| crystal | symmetry | system | functional | remark | result |
|---|---|---|---|---|---|
| GaSnIrS2 | Cm | - | r2SCAN | - | dNN(Ga–S) 2.34 Å; dNN(Ga–Ir) 2.40 Å; dNN(Ir–S) 2.45 Å; dNN(Sn–S) 2.52 Å |
| Ti3AlC2 deposited on Si(110) | - | - | r²SCAN with HSE06 band edges | this method failed its lab check | electron Schottky barrier 0.32 eV; hole Schottky barrier 0.79 eV |
| Li(O2)4 | R-3m | (01-12) surface, ending in 2 O over 2 O and Li | r²SCAN+rVV10 | - | WF 4.74 eV |
| ordered Mg0.5Hg0.5Te | P-4m2, tetragonal | +0.5% (001) biaxial strain | B3LYP+SOC | without LO-TO splitting | highest-frequency Γ mode without LO–TO splitting 236 cm⁻¹ |
| SrPtGa2Pb | I4mm | at 10 GPa | MS2 | - | N(E) within ~0.2 eV of EF 0.349 states/eV per atom |
| diamond cubic Si | Fd-3m | Zn on Si's site next to interstitial O | r2SCAN | - | (0/-1) thermodynamic transition level above the valence band edge 0.59 eV; (-1/-2) thermodynamic transition level above the valence band edge 0.72 eV |
| La-Mg-Pd-Cu compound LaMgPdCu | R3m, rhombohedral | - | r2SCAN | - | zz component of the Cu electric-field-gradient tensor in its principal axis system 5.05 ×10²¹ V/m²; Cu quadrupolar asymmetry parameter ηQ 0.00; magnitude of the Cu quadrupole coupling constant 26.9 MHz; maximum copper nuclear quadrupole resonance (NQR) frequency 13.4 MHz |
| Y2BC2 | I4/mmm | - | HSE06 | - | B (HSE06) 121 GPa; shear modulus (HSE06) 42 GPa; HSE06 Young's modulus 113 GPa |
| Ti-Ta-In compound Ti3TaIn2 | P4/mmm, tetragonal | P = 5 GPa | r2SCAN | - | lattice constant a 3.276 Å; c lattice constant 9.956 Å; density ρ 8.613 g/cc; mean nearest-neighbour distance 2.826 Å; shortest Ta–neighbor distance in the first coordination shell 2.757 Å; longest Ta bond length in the first coordination shell 2.757 Å |
| Ca-Zn compound Ca5Zn3 | I4/mcm, tetragonal | (110) facet, outermost layer half a layer of Ca2Zn2, subsurface 2 Ca | r2SCAN | - | directionally averaged tensile surface stress 0.4 N/m |
| Cd7Se3Te4 | R3m | - | Stillinger-Weber (force field) | - | bulk modulus B 47 GPa |
| barium gold aluminum selenide (BaAu2AlSe4) | I222, orthorhombic | - | r²SCAN+rVV10 | - | unscreened Drude ħω_p 2.18 eV; lowest of the three principal unscreened plasma energies 2.13 eV; lowest plasmon energy 13.59 eV; αs (opaque sample) 74 %; T_lum (film thickness 10 nm) 71 %; width of the energy range where the principal components of Re ε differ in sign 0.00 eV |
| magnesium vanadium oxide (MgV2O5) | Cmcm, orthorhombic | under uniaxial strain of -2.4% in the [001] direction | r2SCAN | - | largest on-site spin moment 1.023 μ_B; strain energy 2.801 meV atom⁻¹; tension-positive uniaxial stress -2.794 GPa |
| SrLaAlGeO6 | F-43m, cubic | - | r2SCAN | - | V/N 10.9 Å³/atom |
| cobalt silver phosphide (Co6AgP4) | P-6m2, hexagonal | - | r2SCAN | - | logarithmic derivative of the magnetic moment with respect to volume 3.81; bulk modulus B 218 GPa |
| Na2Y3(TeO3)4Cl3 | C2/c, monoclinic | - | r2SCAN | - | modulus of elasticity in shear 26.1 GPa; tensile modulus 66.9 GPa; lateral contraction ratio ν 0.28; density ρ 4.71 g/cc; bulk modulus B 48.1 GPa; universal anisotropy index (5G_V/GR + KV/KR − 6) 1.2 |